Computed values

AgZr2 intermetallic (I4/mmm) by MACE-MPA-0 (machine-learned potential) -> volume of the unit cell 128.9 Å³, number of atoms in the cell 6, volume per atom 21.49 Å³
B2 VRu (Pm-3m) by DFT-LDA -> volume of the unit cell 25.64 Å³, number of formula units Z 1
LaYSn2 intermetallic (P4/mmm) by DFT (r2SCAN) -> volume of the unit cell 115.2 Å³, number of atoms in the cell 4, volume per atom 28.79 Å³
CsCrOF3 (Pbam) by PBE+U -> volume of the unit cell (Z = 4) 430.1 Å³